Computed values

Formula, Space group, Method, Remark, Total magnetic moment [μB per formula unit]
Tl₃Ba, No. 221, r2SCAN, -, 0.00
manganese aluminum boride MAB phase, No. 65, r2SCAN, other calculations of this phase find no net moment, 0.95
WCrO₆, No. 14, r²SCAN+rVV10, -, 0.00
TlNiAsBr6, P312, r²SCAN+U+rVV10, -, 0.00
OsNaF₆, No. 148, r2SCAN, other calculations of this phase find no net moment, 3.00
Rb2CaPuO6, Fm-3m, r2SCAN, -, 0.00
caesium chromate, No. 62, r2SCAN, -, 0.00
Y₂SiI₂, No. 164, r²SCAN+rVV10, -, 0.00
TaMo2Si6, C222, r2SCAN, -, 0.00
PdFeKF₆, No. 149, r²SCAN+U, -, 3.00
MgAg₂SiTe₄, No. 82, r²SCANh, -, 0.00
Ca₇Li₁₀Rb₂B₄₈F₁₂, No. 123, r²SCAN+rVV10, -, 0.00
GaIn₄AuNi₂, No. 166, r2SCAN, -, 0.00
PtTh₆C₄, No. 12, r²SCAN+rVV10, -, 0.00
Mn₂SbAs, No. 187, r2SCAN, -, 7.47
nickel dichloride, No. 164, vdW-DF-cx, other calculations of this phase find no net moment, 2.00
Ir3Si, Pnma, r2SCAN, -, 0.00
PtCoFe, No. 107, r2SCAN, -, 5.44
TlPuCl5, C2/c, r²SCAN+U, -, 0.00
SiSe, Pmna, r2SCAN, -, 0.00
Ru₂CeSi₂, No. 139, r²SCAN+D4, -, 0.96
CuCaRb₂Br₆, No. 123, r²SCAN+rVV10, -, 0.00
Ni₂Y₂S₅, No. 146, r²SCAN+rVV10, -, 0.00
SnAlBeP₃, No. 44, r2SCAN, -, 0.00